Simulation summary

r²SCAN run on SrCaLaSbO6 [Pc], at 600 K finished: cubic forces at classical thermal displacements percent of harmonic = 21, four phonon percent of heat carrying phonons scattering = 16, tunnelling percent of conductivity = 28
HSE06 run on rhombohedral MoY6O12 [No. 148], Y 3d5/2 photoelectron line finished: binding energy from the valence band top = 152.90 eV
r²SCAN run on tetragonal B2AsP [No. 122] finished: density = 4.19 g/cm³, energy above competing phases = 17 meV/atom, cohesive energy = 4.95 eV/atom
GGA-PBEsol run on MnIr8 [I4/mmm] finished: lowest optical phonon at the zone centre (negative if imaginary) = 111.1 cm⁻¹